formula, space group, method, remark, average linear thermal expansion coefficient at room temperature [10⁻⁶/K], linear thermal expansion coefficient perpendicular to the c axis at room temperature [10⁻⁶/K], linear expansion coefficient α∥c at room temperature [10⁻⁶/K], Grüneisen γ(300 K)
TaNb2N3, R32, DFT (PBEsol), "doubtful: differences from other cells or methods may come from unequal k-meshes, smearings or other settings", 4.166, 4.253, 3.990, 1.518